DFT results

According to HSE06+SOC, B2 Ni1 W2 (Immm) has a Seebeck coefficient α at 300 K without doping of -6 μV K⁻¹, a Seebeck coefficient α at 600 K without doping of 1 μV K⁻¹ and a Seebeck coefficient α at 900 K without doping of 9 μV K⁻¹.

According to HSEsol, brownmillerite-type Sr2In2O5 has a ΔHf of -2.23 eV per atom.

According to r2SCAN+rVV10, Ge1 P4 Sr4 (P-43n) has an energy above the convex hull of 0.0 meV atom⁻¹, an atomization energy per atom of 4.06 eV per atom and a mass density of 3.74 g cm⁻³.

At the r2SCAN+rVV10 shifted to the HSE06 gap level, Cl1 O4 Pb1 Tc1 (C2/m) shows a refractive index along the b axis at 589 nm of 2.11, a refractive index n for 589 nm light polarised at 41° to the c axis of 2.25 and a refractive index n at 26° from [100] (λ = 589 nm) of 2.28.

At the r²SCAN level, ordered In0.6Al0.4As (R3m) (ε_[0001] = +3%, uniaxial) (remark: without LO-TO splitting) shows a highest optical phonon frequency at Γ of 353 cm^-1.

At the r²SCAN level, D022 TiAl3 (I4/mmm) shows a root mean square atomic displacement (Ti, ∥ c, 298 K) of 0.057 angstrom, a 298 K rms displacement ⟨u_⊥c²⟩^(1/2) of titanium atoms of 0.062 angstrom, a root mean square atomic displacement (Al, ∥ c, 298 K) of 0.080 angstrom and a 298 K rms displacement ⟨u_⊥c²⟩^(1/2) of aluminum atoms of 0.073 angstrom.

At the r²SCAN level, Na3Mn3FeS8 (R-3m) shows a local magnetic moment on Mn of 3.52 Bohr magnetons and a local magnetic moment on Fe of -3.72 Bohr magnetons.

According to r²SCAN, Ca1 Cr1 Os1 P2 (I-4m2) has a Js of 0.39 T and a spin polarisation P(EF) of 24 %.

At the r²SCAN level, the Fe2 Mn1 Pd1(100) surface (Immm) shows an E_surf of 1.99 J/m2.

According to HSE12s, Pd2 Pt1 (P-3m1) (under biaxial strain of +2% in the (0001) plane) (remark: without LO-TO splitting) has a highest optical phonon frequency at Γ of 195 cm^-1.

At the r²SCAN level, Al4 In1 Rh1 Sc1 (P4/mmm) shows a Fermi-level DOS projected onto Sc 3d orbitals (per eV per Sc atom) of 0.59, a Fermi-level DOS projected onto Rh 4d orbitals (per eV per Rh atom) of 0.26, a Fermi-level DOS projected onto In 5s orbitals (per eV per In atom) of 0.006, a Fermi-level DOS projected onto In 5p orbitals (per eV per In atom) of 0.17 and a Fermi-level DOS projected onto Al 3p orbitals (per eV per Al atom) of 0.19.

According to r2SCAN+rVV10, a freestanding sheet of 2H-SnS2 (5 ML) has an energy of cleavage of 0.28 J/m2.

According to r²SCAN, the Au1 Ti1 Zn2(110) surface (Fm-3m) (thickness t = 6.6 Å) has an E_surf of 1.36 J/m2.

According to PBEsol+DMFT, C6 Si3 Ta2 Ti1 (P3m1) has a largest long-lived d-shell local moment in the paramagnetic state of 0.098 Bohr magnetons, a largest unscreened (instantaneous) d-shell local moment of 1.465 Bohr magnetons and a quasiparticle mass renormalisation of 1.022.

According to r²SCAN, GaRhO3 (R-3) has an energy above the convex hull of 70 meV atom⁻¹, an atomization energy per atom of 4.79 eV per atom and a mass density of 7.19 g cm⁻³.

At the r²SCAN level, Mo4 N6 V1 (P6322) shows a modulus of rigidity of 174 GPa and a Young's modulus of elasticity of 430 GPa.

According to GGA-PBEsol, ordered Cd0.25Hg0.5Zn0.25S (Cm) (-1.5% [100] uniaxial strain, lateral dimensions fixed) has a lowest zone-center optical phonon frequency (negative if imaginary) of 21.45 cm^-1.

According to r2SCAN+rVV10 shifted to the HSE06 gap, Cl6 Rh1 Sc1 (C2) has a direct absorption onset at α = 1 μm⁻¹ of 3.57 eV, a calculated absorption onset relative to the band gap of 0.16 eV, a direct absorption onset at α = 10 μm⁻¹ of 3.70 eV, a linear absorption coefficient (direct transitions, 589 nm) of 0.00 per μm and an ideal solar conversion efficiency of a 0.5 micron thick PV cell without phonon-assisted absorption of 1.0 %.

At the r2SCAN+rVV10 level, ordered BaIrGe0.5Si0.5 (P4mm) shows a ΔHf of -0.74 eV per atom.

At the r²SCAN level, B2 MnZn shows a ΔHf of -0.11 eV per atom.

At the r2SCAN+U shifted to the HSE06 gap level, F3 Fr1 Mn1 (Pm-3m) shows a direct absorption onset at α = 10 μm⁻¹ of 7.79 eV, a linear absorption coefficient (direct transitions, 589 nm) of 0.00 per μm and an ideal solar conversion efficiency of a 0.5 micron thick PV cell without phonon-assisted absorption of 0.0 %.

According to r2SCAN+rVV10, a Sr2TiO4(001)/SrTiO3(100) stack has a work of separation W_sep of 3.00 J/m2, a smallest cross-interface atomic separation of 1.94 angstrom and an interface dipole of -2.79 eV.

According to r²SCAN, Fe1 Nb2 V3 (R-3m) (under biaxial strain of +1.5% in the (0001) plane) has a DOS near EF (about ±0.2 eV) of 0.793 states/eV per atom, a strain energy of 5.029 meV atom⁻¹ and a ⟨σ∥⟩ (tension positive) of 3.725 GPa.

At the r²SCAN level, Fe2 La4 Os1 Rh1 Si8 (Cm) ((001) in-plane biaxial strain of +1.5%, no out-of-plane cell relaxation) shows an average distance from each atom to its closest neighbor of 2.579 angstrom, a shortest bond length from Rh to its first coordination sphere of 2.348 angstrom and a maximum first-shell bond length around rhodium of 2.412 angstrom.

According to r²SCAN, Sc5Sn2Si2 (Cmce) has a volume of 21.4 Å^3/atom.

At the r2SCAN+rVV10 level, Ag1 Bi4 La2 Pd1 (P4/nmm) shows a mass density of 10.01 g cm⁻³, an atomization energy per atom of 4.04 eV per atom and a N(EF) of 0.529 per eV per atom.

At the r2SCAN+rVV10 level, As1 I2 Th2 (P-3m1) shows an unscreened Drude plasma frequency ħω_p of 3.10 eV, a smallest principal Drude plasma energy ħω_p of 0.39 eV, a lowest-energy plasmon of 15.97 eV, a total solar absorptance of an opaque surface of 59 %, a VLT (10 nm film) of 60 % and a hyperbolic spectral bandwidth Δ(ħω) of 0.94 eV.

According to r2SCAN+U, BaSrMn2O5 (P4/mmm) has a net magnetic moment μ of 0.00 μB/atom.

At the r2SCAN+rVV10 level, C1 S1 Se1 Ta2 (P3m1) shows a ρλ figure of merit along the worst transport axis of 456 ×10⁻¹⁶ Ω m².

At the r2SCANh level, alpha-P4S3 (Pnma) shows a ΔHf of -0.17 eV per atom. In the lab, it shows a formation enthalpy of -224.2 kJ/mol (298 K).

According to r²SCAN, BaP2TeS8 (R-3) has a Vzz(Te) of 5.73 ×10²¹ V/m² and a (Vxx − Vyy)/Vzz at the Te site of 0.00.

At the r2SCAN+rVV10 level, Ag1 Gd1 Te3 Tl1 (Cmcm) shows an occupation n_6s per Tl atom of 1.9, a normalized first moment of the occupied Tl 6s projected density of states about EF of -4.65 eV, an occupation n_6p per Tl atom of 1.1, an occupation n_4d per Ag atom of 9.8, a normalized first moment of the occupied Ag 4d projected density of states about EF of -4.25 eV and an occupation n_5d per Gd atom of 2.0.